Simulation summary

rhombohedral AuTi₅N₄ [R3̄m] was studied in r2SCAN, where its unscreened free-carrier plasma energy ħω_p equals 3.92 eV, its lowest unscreened intraband plasma energy over electric-field directions equals 2.81 eV, its lowest plasmon excitation energy equals 12.62 eV, its plasmonic quality factor −ε1/ε2 at 633 nm equals 0.93, its solar absorptance αs (opaque) equals 34 % and its fraction of daylight transmitted by a 10-nm-thick film equals 37 %.
orthorhombic SrZnF₄ [Cmc2₁] was studied in r2SCAN (remark: signs depend on the cell's orientation), where its second-order nonlinear coefficient d32 equals -0.10 pm/V, its second-order nonlinear coefficient d33 equals 0.09 pm/V and its second-order nonlinear coefficient d31 equals 0.01 pm/V.